Calculated properties

CaAgP (calcium silver phosphide) (P6̄2m, #189) by PET-MAD-S 1.6 (machine-learned potential) → cell volume (Z = 3) 179.6 Å³
Ca-Pt-Sn compound CaPt₂Sn (P4/mmm, #123) by LDA → volume of the unit cell 72.77 Å³, number of formula units Z 1
Sc₂Ti₂Ni₈Al₃Ga (Cm, #8) by GGA-PBEsol → volume of the unit cell 432.4 Å³, number of atoms in the cell 32
fcc strontium by BLYP (remark: doubtful: the pseudopotential, basis or grid may have caused an error) → unit cell volume 202.5 Å³, number of atoms in the cell 4
CsHfBr₃ (cesium hafnium bromide) (P6₃/mmc, #194) by MACE-MPA-0 (machine-learned potential) → unit cell volume (Z = 2) 333.4 Å³
L12 PtFe3 (Pm-3m) by GGA-PBEsol → conventional cell volume 49.32 Å³, number of atoms in the cell 4
chalcopyrite cadmium silicon phosphide by r²SCAN → cell volume 339.5 Å³, number of formula units Z 4, volume per atom 21.22 Å³
SnPb₃O₈ (tin lead oxide) (Immm, #71) by GGA-PBEsol → unit cell volume (Z = 2) 328.4 Å³
Re3MoO12 (P4/mmm) by r²SCAN → cell volume V 214.6 Å³, number of formula units Z 1
tetragonal Bi₂Pd by LAK → unit cell volume (Z = 2) 167.9 Å³
CsPuCl₄ (cesium plutonium chloride) (P2₁/c, #14) by r²SCAN+U → unit cell volume (12 atoms) 419.9 Å³, volume per atom 34.99 Å³
tin ditelluride (I4̄2d, #122) by r²SCAN → conventional cell volume 480.5 Å³, number of formula units Z 4
Hf6Ta3Sn4C6 (P-3m1) by r²SCAN → volume of the conventional unit cell (19 atoms) 298.1 Å³
BaThBr₆ (barium thorium bromide) (Pmma, #51) by r²SCAN+rVV10 → unit-cell volume 496.6 Å³, number of formula units Z 2
Ru₂AgGe (ruthenium silver germanide) (P1, #1) by r²SCAN → unit cell volume (80 atoms) 1197 Å³
Al₃PAs₂ (I4̄m2, #119) by PET-OMat-S (machine-learned potential) → unit cell volume (12 atoms) 271.3 Å³